Computed values

Task: estimate the a learned potential, at 300 K with vibrations, on a structure that the potential relaxed and DFT didn't result for Ce4Rh3 in I-43d.
Answer: vibrationally corrected equilibrium volume at 300 K (machine learning interatomic potential) 24.34 Å³ per atom

Q: What does a learned potential, at 300 K with vibrations, on a structure that the potential relaxed and DFT didn't give for BrCu₅Te₂ in #62?
A: The vibrationally corrected equilibrium volume at 300 K (machine learning interatomic potential) is 19.08 Å³ per atom.

Q: What does a learned potential, at 300 K with vibrations, on a structure that the potential relaxed and DFT didn't give for Sr₂Pd₃Ag intermetallic in #194?
A: The vibrationally corrected equilibrium volume at 300 K (machine learning interatomic potential) is 20.87 Å³ per atom.

Q: What does a learned potential, at 300 K with vibrations, on a structure that the potential relaxed and DFT didn't give for Ho₂Yb₇O₁₀ (holmium ytterbium oxide) in #63?
A: The vibrationally corrected equilibrium volume at 300 K (machine learning interatomic potential) is 14.23 Å³ per atom.

Task: estimate the a learned potential, at 300 K with vibrations, on a structure that the potential relaxed and DFT didn't result for Sc₂Nb₃Sn₃B (scandium niobium tin boride) in #193.
Answer: vibrationally corrected equilibrium volume at 300 K (machine learning interatomic potential) 18.33 Å³ per atom

Task: estimate the a learned potential, at 300 K with vibrations, on a structure that the potential relaxed and DFT didn't result for Ir₄Zn₃Ge (iridium zinc germanide) in #229.
Answer: vibrationally corrected equilibrium volume at 300 K (machine learning interatomic potential) 13.64 Å³ per atom

Task: estimate the a learned potential, at 300 K with vibrations, on a structure that the potential relaxed and DFT didn't result for MgSn2F6 in C2/c.
Answer: vibrationally corrected equilibrium volume at 300 K (machine learning interatomic potential) 20.07 Å³ per atom

Q: What does a learned potential, at 300 K with vibrations, on a structure that the potential relaxed and DFT didn't give for Zr₃Ta₂Al₃B (zirconium tantalum aluminum boride) in #193?
A: The vibrationally corrected equilibrium volume at 300 K (machine learning interatomic potential) is 17.46 Å³ per atom.

Task: estimate the a learned potential, at 300 K with vibrations, on a structure that the potential relaxed and DFT didn't result for BKMgS₃ in #198.
Answer: vibrationally corrected equilibrium volume at 300 K (machine learning interatomic potential) 23.93 Å³ per atom

Task: estimate the a learned potential, at 300 K with vibrations, on a structure that the potential relaxed and DFT didn't result for MgCu4Zn8 in I4/mmm.
Answer: vibrationally corrected equilibrium volume at 300 K (machine learning interatomic potential) 14.44 Å³ per atom

Task: estimate the a learned potential, at 300 K with vibrations, on a structure that the potential relaxed and DFT didn't result for Mo4Ni3Al5B4 in Pmmm.
Answer: vibrationally corrected equilibrium volume at 300 K (machine learning interatomic potential) 11.59 Å³ per atom

Task: estimate the a learned potential, at 300 K with vibrations, on a structure that the potential relaxed and DFT didn't result for Li₃HgTl₂ intermetallic in #164.
Answer: vibrationally corrected equilibrium volume at 300 K (machine learning interatomic potential) 19.40 Å³ per atom

Task: estimate the a learned potential, at 300 K with vibrations, on a structure that the potential relaxed and DFT didn't result for Na₂Sr₂SnO₅ (sodium strontium tin oxide) in #5.
Answer: vibrationally corrected equilibrium volume at 300 K (machine learning interatomic potential) 14.72 Å³ per atom

Task: estimate the a learned potential, at 300 K with vibrations, on a structure that the potential relaxed and DFT didn't result for NbNi₅Ga₄ intermetallic in #194.
Answer: vibrationally corrected equilibrium volume at 300 K (machine learning interatomic potential) 12.78 Å³ per atom

Q: What does a learned potential, at 300 K with vibrations, on a structure that the potential relaxed and DFT didn't give for Ho₂InSnGe (holmium indium tin germanide) in #65?
A: The vibrationally corrected equilibrium volume at 300 K (machine learning interatomic potential) is 24.27 Å³ per atom.

Task: estimate the a learned potential, at 300 K with vibrations, on a structure that the potential relaxed and DFT didn't result for Ba2Mg17 in R-3m.
Answer: vibrationally corrected equilibrium volume at 300 K (machine learning interatomic potential) 26.93 Å³ per atom